Calculated properties

Crystal; Symmetry; Functional; Result
ZnCo2Ge; Fm-3m; SevenNet-l3i5 (machine-learned potential); cell volume V (Z = 4) 189.5 Å³
C1 Hf2; #166; HSEsol; cell volume V (hexagonal axes, Z = 3) 144.8 Å³
Br1 I5 P3 Rh3; #157; HSE06+D3(BJ); cell volume V (Z = 1) 285.9 Å³
Ge5 Nb2 Si1 W1; #5; DFT (PBEsol); "cell volume V 275.0 Å³; number of formula units Z 2"
Al1 Ge1 O6 Ti1 Tl1; #5; r2SCAN meta-GGA; cell volume V (Z = 4) 827.6 Å³
sodium tetrahydrogallate (NaGaH4); #137; AM05; cell volume V (Z = 2) 157.7 Å³
SC16 gallium(III) arsenide; #205; PBEsol+D3(BJ); "cell volume V 320.7 Å³; number of formula units Z 8; volume per atom 20.04 Å³"
Mo3Al4Ge2; C2; r2SCAN meta-GGA; cell volume V (18 atoms) 270.4 Å³
Na1 O6 Sb2 Ta1; #163; r2SCAN meta-GGA; "cell volume V (20 atoms) 338.6 Å³; volume per atom 16.93 Å³"
Ag2 Al1 Cu1; #99; r2SCAN meta-GGA; "cell volume V 60.51 Å³; number of formula units Z 1"
K4 Sb3; #63; r2SCAN+rVV10; "cell volume V 1100 Å³; number of formula units Z 4"
Co1 Pd1 Pt1 Y4; #10; HSE06 hybrid DFT; "cell volume V 318.2 Å³; number of formula units Z 2"
Cu1 Fe1 O5 P1; #15; r2SCAN+rVV10; "cell volume V 340.8 Å³; number of formula units Z 4"
Ga1 Mg1 O4 Sc1; #10; r2SCAN meta-GGA; cell volume V (Z = 2) 156.9 Å³
Ag7Ga; Pmmm; PET-OMAD-S (machine-learned potential); "cell volume V 132.1 Å³; number of formula units Z 1"
Ag5Cu; Pmmm; r2SCAN meta-GGA; "cell volume V 98.21 Å³; number of atoms in the cell 6"